First-principles data

Crystal	Space group	System	Method	Remark	Result
SrGaAsO	P63mc	electrons	r²SCAN with spin–orbit coupling	-	Seebeck coefficient at 300 K (doping 1e+18 per cm³) -328 μV/K; Seebeck coefficient at 300 K (doping 1e+19 per cm³) -171 μV/K; Seebeck coefficient at 300 K (doping 1e+20 per cm³) -48 μV/K
antifluorite rubidium selenide	-	holes	r²SCAN with spin–orbit coupling	The holes are so heavy that they may hop rather than move in bands, which the calculation assumes	Seebeck coefficient at 300 K (doping 1e+18 per cm³) 751 μV/K; Seebeck coefficient at 300 K (doping 1e+19 per cm³) 553 μV/K; Seebeck coefficient at 300 K (doping 1e+20 per cm³) 356 μV/K; Seebeck coefficient at 300 K (doping 1e+21 per cm³) 170 μV/K
C4H14CdCl4N2	No. 14	electrons	r²SCAN with spin–orbit coupling	-	Seebeck coefficient at 300 K (doping 1e+18 per cm³) -488 μV/K; Seebeck coefficient at 300 K (doping 1e+19 per cm³) -293 μV/K; Seebeck coefficient at 300 K (doping 1e+20 per cm³) -123 μV/K; Seebeck coefficient at 300 K (doping 1e+21 per cm³) -21 μV/K
YAgSeS	No. 4	holes	r²SCAN with spin–orbit coupling	-	Seebeck coefficient at 300 K (doping 1e+18 per cm³) 424 μV/K; Seebeck coefficient at 300 K (doping 1e+19 per cm³) 232 μV/K; Seebeck coefficient at 300 K (doping 1e+20 per cm³) 81 μV/K; Seebeck coefficient at 300 K (doping 1e+21 per cm³) 34 μV/K
α-triphosphorus pentanitride	No. 15	holes	HSE06 with spin–orbit coupling	-	Seebeck coefficient at 300 K (doping 1e+18 per cm³) 495 μV/K; Seebeck coefficient at 300 K (doping 1e+19 per cm³) 299 μV/K; Seebeck coefficient at 300 K (doping 1e+20 per cm³) 126 μV/K
LuAl3C3	No. 194	holes	HSE06 with spin–orbit coupling	-	Seebeck coefficient at 300 K (doping 1e+18 per cm³) 408 μV/K; Seebeck coefficient at 300 K (doping 1e+19 per cm³) 217 μV/K; Seebeck coefficient at 300 K (doping 1e+20 per cm³) 71 μV/K
La2Al4O9	Pbam	holes	HSE06 with spin–orbit coupling	The holes are so heavy that they may hop rather than move in bands, which the calculation assumes	Seebeck coefficient at 300 K (doping 1e+18 per cm³) 762 μV/K; Seebeck coefficient at 300 K (doping 1e+19 per cm³) 563 μV/K; Seebeck coefficient at 300 K (doping 1e+20 per cm³) 366 μV/K; Seebeck coefficient at 300 K (doping 1e+21 per cm³) 174 μV/K
Y2MgTe4	C2/m	holes	HSE06 with spin–orbit coupling	-	Seebeck coefficient at 300 K (doping 1e+18 per cm³) 403 μV/K; Seebeck coefficient at 300 K (doping 1e+19 per cm³) 222 μV/K; Seebeck coefficient at 300 K (doping 1e+20 per cm³) 105 μV/K; Seebeck coefficient at 300 K (doping 1e+21 per cm³) 30 μV/K
SrCaZr2O6	No. 65	electrons	HSE06 with spin–orbit coupling	-	Seebeck coefficient at 300 K (doping 1e+18 per cm³) -486 μV/K; Seebeck coefficient at 300 K (doping 1e+19 per cm³) -294 μV/K; Seebeck coefficient at 300 K (doping 1e+20 per cm³) -131 μV/K; Seebeck coefficient at 300 K (doping 1e+21 per cm³) -35 μV/K